Pr5B2C5 [P4/ncc]; r2SCAN; average Bader volume per Pr atom 20.1 Å^3; average Bader volume per B atom 5.1 Å^3; average Bader volume per C atom 19.6 Å^3
Zn4Cu2Ba3 [P-6m2]; r2SCAN; average Bader volume per Ba atom 29.5 Å^3; average Bader volume per Cu atom 24.7 Å^3; average Bader volume per Zn atom 26.3 Å^3
CdLi2SiO4 [Pnma]; r2SCAN; average Bader volume per Li atom 3.0 Å^3; average Bader volume per Cd atom 16.2 Å^3; average Bader volume per Si atom 2.8 Å^3; average Bader volume per O atom 15.8 Å^3
SmRbS2 [R-3m]; r2SCAN+rVV10; average Bader volume per Rb atom 27.5 Å^3; average Bader volume per Sm atom 18.0 Å^3; average Bader volume per S atom 33.6 Å^3
SrHgNpBr6 [P312]; r2SCAN+rVV10; average Bader volume per Sr atom 20.0 Å^3; average Bader volume per Hg atom 41.7 Å^3; average Bader volume per Np atom 19.8 Å^3; average Bader volume per Br atom 42.6 Å^3
Ba7Br2Cl12 [P-6]; r2SCAN+rVV10; average Bader volume per Ba atom 26.3 Å^3; average Bader volume per Br atom 44.6 Å^3; average Bader volume per Cl atom 30.0 Å^3
ZrI2Br [Ama2]; r2SCAN+rVV10; average Bader volume per Zr atom 14.8 Å^3; average Bader volume per I atom 45.8 Å^3; average Bader volume per Br atom 37.3 Å^3
Zn3IrRh2Y3 [P-62m]; r2SCAN; average Bader volume per Y atom 15.1 Å^3; average Bader volume per Rh atom 25.7 Å^3; average Bader volume per Ir atom 24.8 Å^3; average Bader volume per Zn atom 15.9 Å^3
Zn3BaSb3 [P63/m]; r2SCAN+rVV10; average Bader volume per Ba atom 26.8 Å^3; average Bader volume per Zn atom 18.8 Å^3; average Bader volume per Sb atom 38.0 Å^3
NH8F5 [I41/a]; r2SCAN+rVV10; average Bader volume per N atom 14.4 Å^3; average Bader volume per H atom 1.8 Å^3; average Bader volume per F atom 17.3 Å^3
TiSc6Se8 [Fm-3m]; r2SCAN; average Bader volume per Sc atom 11.2 Å^3; average Bader volume per Ti atom 11.9 Å^3; average Bader volume per Se atom 29.9 Å^3
InFe4Nb [F-43m]; r2SCAN; average Bader volume per Nb atom 15.4 Å^3; average Bader volume per Fe atom 12.8 Å^3; average Bader volume per In atom 17.0 Å^3
LiNiH3 [Pm-3m]; r2SCAN; average Bader volume per Li atom 3.4 Å^3; average Bader volume per Ni atom 12.2 Å^3; average Bader volume per H atom 5.9 Å^3
Ga3Sr3Si2 [Cmcm]; r2SCAN; average Bader volume per Sr atom 20.7 Å^3; average Bader volume per Ga atom 27.8 Å^3; average Bader volume per Si atom 29.6 Å^3
PbBAsS4 [P21]; r2SCAN+rVV10; average Bader volume per Pb atom 25.3 Å^3; average Bader volume per B atom 3.9 Å^3; average Bader volume per As atom 19.8 Å^3; average Bader volume per S atom 27.3 Å^3
Sr5V2N6 [C2/c]; r2SCAN; average Bader volume per Sr atom 18.8 Å^3; average Bader volume per V atom 8.8 Å^3; average Bader volume per N atom 19.0 Å^3
Ti4GeN2S [P-6m2]; r2SCAN; average Bader volume per Ti atom 9.0 Å^3; average Bader volume per Ge atom 21.7 Å^3; average Bader volume per N atom 11.8 Å^3; average Bader volume per S atom 18.4 Å^3
Al3Fe3Cr2 [Immm]; r2SCAN; average Bader volume per Cr atom 12.5 Å^3; average Bader volume per Fe atom 17.5 Å^3; average Bader volume per Al atom 7.0 Å^3
FeCu3Zn4 [P4/mmm]; r2SCAN; average Bader volume per Fe atom 12.6 Å^3; average Bader volume per Cu atom 12.5 Å^3; average Bader volume per Zn atom 12.4 Å^3
Bi5Ga3Cl12 [R-3c]; r2SCAN+rVV10; average Bader volume per Bi atom 34.0 Å^3; average Bader volume per Ga atom 10.5 Å^3; average Bader volume per Cl atom 31.4 Å^3
AcSi7P10 [P1]; r2SCAN; average Bader volume per Ac atom 26.6 Å^3; average Bader volume per Si atom 8.9 Å^3; average Bader volume per P atom 27.0 Å^3
Al3Pd [P21/m]; r2SCAN; average Bader volume per Pd atom 29.2 Å^3; average Bader volume per Al atom 11.1 Å^3
Cs2NaAu2 [C2/c]; r2SCAN; average Bader volume per Cs atom 42.5 Å^3; average Bader volume per Na atom 14.0 Å^3; average Bader volume per Au atom 46.3 Å^3
Ca2SrAsN [P4/mmm]; r2SCAN; average Bader volume per Sr atom 18.8 Å^3; average Bader volume per Ca atom 14.7 Å^3; average Bader volume per As atom 47.3 Å^3; average Bader volume per N atom 19.4 Å^3